Computed values

When P6/mmm VB2(10-12) on P42/mnm NiF2(100) is calculated with r2SCAN+rVV10, the minimum atom–atom distance between film and substrate is 1.93 Å and the interface dipole barrier is -1.91 eV. When bilayer CoCl2O8 is calculated with r2SCAN+rVV10, the work of separation is 0.192 J/m², the shear-mode force constant per unit area is 54.2 GPa/nm and the interlayer gap d_gap (nucleus to nucleus) is 0.712 Å. When Ag2GaBiGeO6 in C2 is calculated with DFT-PBEsol, the orientationally averaged effective hole mass (harmonic average) is 1.677 m_0 and the median optical excitation energy is 5.784 eV. When the Ca0.5Sr0.5TiO3–KSb0.75Ta0.25O3 heterointerface (substrate: KTa0.5Sb0.5O3(001)) is calculated with a dielectric-dependent hybrid + spin-orbit coupling, the valence-band offset (Ca0.5Sr0.5TiO3 minus KSb0.75Ta0.25O3) is 0.813 eV, the computed Eg(Sr0.5Ca0.5TiO3) is 3.61 eV and the computed Eg(KTa0.25Sb0.75O3) is 3.08 eV. When orthorhombic HfNiZr in Fddd is calculated with DFT-r2SCAN, the ΔHf is -0.31 eV per atom. When monoclinic PdC6N2H18Cl2 in C2/m is calculated with r2SCAN+rVV10, the energy separation ΔE to the next valence band is 0.04 eV. When orthorhombic ordered MoAs0.5P0.5 in Pmm2 (4 + 4 superlattice) is calculated with DFT-PBEsol, the average DOS within approximately ±0.4 eV of the Fermi level is 0.444 states/eV per atom. When monoclinic C32H22CuF2N6S4 in C2/m is calculated with r2SCAN+rVV10, the net magnetic moment μ is 0.01 Bohr magnetons per atom. When tetragonal AgBHg2Se4 in I-4 is calculated with r2SCAN+rVV10, the phonon band center is 167 cm-1, the θD (from mean phonon frequency) is 319 K, the largest phonon band gap is 272 cm-1, the phonon zero-point energy EZP is 31.0 meV atom⁻¹ and the cv at 298 K is 0.220 J g⁻¹ K⁻¹. When orthorhombic CTi in Cmmm is calculated with DFT-PBEsol (remark: without LO-TO splitting), the highest phonon wavenumber at q = 0 (without LO–TO splitting) is 612 cm-1. We ran r2SCAN+U and HSE06 on rhombohedral CrLa3Mn3O12Sr in R3 and found that its centre of the most intense infrared absorption band is 385 cm-1, its integrated intensity of the strongest infrared absorption band is 5507 km/mol, its total integrated IR intensity is 26825 km/mol and its highest LO frequency of the IR-active modes is 727 cm-1. We ran r2SCAN with HSE06 band edges on the TiPt3/BP(001) interface (remark: this method failed its lab check) and found that its Schottky barrier Φn is 1.19 eV and its Schottky barrier Φp is 0.76 eV.